Simulation summary

[PBE+D3(BJ)] GeCrTe3 (space group R-3): unit cell volume (hexagonal axes, 30 atoms) = 794.9 Å³